DFT results

| compound | space group | system | method | remark | result |
|---|---|---|---|---|---|
| amorphous Al₃NO₃ | - | point defect F_O, site-averaged | DFT-HSE06 | this method failed its lab check in oxides; a learned potential made the glass; the carrier often lies away from the defect | transition level (+1/-1) above Ev 3.88 eV; transition level (+1/-1) below Ec 0.69 eV |
| Ag₃NSeO₃ | #161 | point defect C_N | r²SCAN with HSE06 band edges | - | acceptor level (0/-1) above Ev 1.25 eV; acceptor level (0/-1) below Ec 0.61 eV |
| molybdenite (molybdenum disulfide) | #194 | Va_S-Ta_Mo pair | DFT-HSE06 | - | double acceptor level (-1/-2) above Ev 1.35 eV; double acceptor level (-1/-2) below Ec 0.09 eV |
| wurtzite beryllium oxide | #186 | vanadium at the Be position | r²SCAN with HSE06 band edges | - | acceptor level (0/-1) above Ev 7.54 eV; acceptor level (0/-1) below Ec 2.03 eV; double acceptor level (-1/-2) above Ev 8.97 eV; double acceptor level (-1/-2) below Ec 0.60 eV; triple acceptor level (-2/-3) above Ev 9.11 eV; triple acceptor level (-2/-3) below Ec 0.47 eV |
| pyrochlore lanthanum hafnate | #227 | point defect Va_Hf | r²SCAN with HSE06 band edges | - | donor level (+1/0) above Ev 1.64 eV; donor level (+1/0) below Ec 4.34 eV; acceptor level (0/-1) above Ev 1.65 eV; acceptor level (0/-1) below Ec 4.33 eV |
| InNbO4 | P2/c | Mg on In's site | DD-RSH-CAM | - | donor level (+1/0) above Ev 1.61 eV; donor level (+1/0) below Ec 4.34 eV; acceptor level (0/-1) above Ev 1.91 eV; acceptor level (0/-1) below Ec 4.04 eV |
| stannite copper zinc germanium sulfide | - | point defect Ge_Zn | r²SCAN with HSE06 band edges | further charges may be stable | double donor level (+2/+1) above Ev 0.38 eV; double donor level (+2/+1) below Ec 1.27 eV; donor level (+1/0) above Ev 0.62 eV; donor level (+1/0) below Ec 1.02 eV |
| CaCo₂O₄ | #62 | point defect F_O, Wyckoff 4c, x = 0.3, y = 0.25, z = 0.85 | r²SCAN with HSE06 band edges | further charges may be stable | donor level (+1/0) above Ev 1.91 eV; donor level (+1/0) below Ec 1.64 eV |